Computed values

hexagonal LaI₂F (space group P6₃/mmc, #194) | r²SCAN+rVV10 | mh* (ab plane) 1.4 m0 | mh* (∥ c) 2.7 m0